{"compound": "melt-quenched amorphous O66.67Ti33.33", "system": "Pb replacing Ti, mean over sites, Fermi level at the valence band's top, against fcc Pb and ω-Ti", "method": "r2SCAN meta-GGA", "remark": "the same calculation in HSE06 failed its lab check; a learned potential made the glass", "E_form for charge state +1 [eV]": 7.22, "E_form for charge state 0 [eV]": 7.70, "E_form for charge state -1 [eV]": 9.64, "E_form for charge state -2 [eV]": 10.56}
{"compound": "melt-quenched amorphous Ga40O60", "system": "Mg replacing Ga, mean over sites, Fermi level at the valence band's top, against hcp Mg and α-Ga", "method": "r2SCAN meta-GGA", "remark": "the same calculation in HSE06 failed its lab check; a learned potential made the glass", "E_form for charge state 0 [eV]": 0.42, "E_form for charge state -1 [eV]": 0.72}
{"compound": "amorphous HfO2", "system": "interstitial O, mean over sites, Fermi level at the valence band's top, against O2 molecules", "method": "HSE06 hybrid DFT", "remark": "this method failed its lab check; a learned potential made the glass", "E_form for charge state +1 [eV]": -0.09, "E_form for charge state 0 [eV]": 0.87, "E_form for charge state -1 [eV]": 3.06, "E_form for charge state -2 [eV]": 4.54}
{"compound": "melt-quenched amorphous O66.67Si33.33", "system": "Pd replacing Si, mean over sites, Fermi level at the valence band's top, against fcc Pd and Si", "method": "r2SCAN meta-GGA", "remark": "the same calculation in HSE06 failed its lab check; a learned potential made the glass", "E_form for charge state +1 [eV]": 10.79, "E_form for charge state 0 [eV]": 11.10, "E_form for charge state -1 [eV]": 13.34, "E_form for charge state -2 [eV]": 17.73}
{"compound": "Si2N2O", "system": "neutral vacant O site, orthorhombic, q = 0", "method": "r2SCAN meta-GGA", "remark": "this method missed its lab check", "formation energy referenced to half an isolated O2 molecule [eV]": 5.88}
{"compound": "amorphous InGaZnO4", "system": "C on Zn's site, mean over sites, Fermi level at the valence band's top, against graphite and hcp Zn", "method": "r2SCAN meta-GGA", "remark": "the same calculation in HSE06 failed its lab check; a learned potential made the glass", "E_form for charge state +2 [eV]": -1.09, "E_form for charge state 0 [eV]": 3.26}